| crystal | symmetry | theory | electronic heat capacity coefficient γ [mJ/(mol K²)] |
|---|---|---|---|
| TaPt2Ni | I4/mmm | PBEsol+DMFT | 4.684 |